DFT results

BeHg3S4 (I-42m) by r²SCAN → Frohlich parameter (hole) 1.4, dimensionless Fröhlich coupling strength for conduction electrons 0.65